DFT-PBE run on NaPb2S6I (Fm-3m) finished: cell volume (40 atoms) = 1014 Å³
DFT-r2SCAN run on IrSi3P3 (P21) finished: cell volume = 466.5 Å³, number of formula units Z = 4, volume per atom = 16.66 Å³
DFT-PBEsol run on LuVO3 (Pm-3m) finished: cell volume (Z = 1) = 52.85 Å³
DFT-r2SCAN run on cesium thorate (P63/mcm) finished: cell volume (12 atoms) = 281.9 Å³